Calculated properties

formula  space group  case  functional  remark  result  measured
SrMg₂Sb₂O₈  R-3  -  PBEsol+D3(BJ)  -  enthalpy of formation -2.0 eV per atom  -
Zr₄AuCu  I422  -  MS-PBEl  -  enthalpy of formation -0.3 eV per atom  -
C₁₅H₁₆Cl₄S₂Sn  C2/c  -  r²SCAN+rVV10  -  enthalpy of formation -0.2 eV per atom  -
Ti2Zn3Si  P2/m  -  r2SCAN  -  volume 15 A^3/atom  -
perovskite rubidium calcium hydride  -  under biaxial strain of +1.6% in the (001) plane  AK13  doubtful  hole conductivity effective mass (directional harmonic mean) 2.414 mₑ  -
CaCl2-type CaBr2  Pnnm  -  HSEsol  -  enthalpy of formation -2.2 eV per atom  formation enthalpy = -161.3 kcal/mol
tin ditelluride  P2₁/m  -  r²SCAN+rVV10  -  plasma frequency ω_p 2.19 eV; rms band velocity at the Fermi level 5.40 ×10⁵ m/s; ρλ 61.9 ×10⁻¹⁶ Ω m²; lowest Drude plasma frequency 0.83 eV; ω_p,max 3.00 eV; resistivity–mean free path product along the best axis 34.6 ×10⁻¹⁶ Ω m²  -
MgZn5SeTe5  P1  Bi substituting for Zn (site 1 of 5), 1 in 10  PBEsol  -  calculated largest energy gap near the Fermi level 0.871 eV; calculated energy of the lowest unoccupied state relative to the highest occupied state 0.000 eV  -
silica  P2₁2₁2₁  Zn_Si defect (site 2 of 2), 1 in every 8 substituted  r2SCAN  -  M_tot per cell 2 μB; largest local magnetic moment (spin contribution) 0.552 μB  -
2H-aluminum nitride  -  -  r2SCAN  -  enthalpy of formation -1.6 eV per atom  formation enthalpy = -318 kJ/mol (298.15 K)
SrAl₂Te₄  P4/nbm  600 K  r²SCAN+rVV10  -  frequency at 50% cumulative lattice thermal conductivity 35 cm-1; frequency at 90% cumulative lattice thermal conductivity 298 cm-1  -
Li₂MgBr₄  Cmmm  [100]–[001] shear strain: +1.5%  LAK  -  ΔE vs. the undeformed cell 0.168 meV per atom; τ_shear 0.149 GPa  -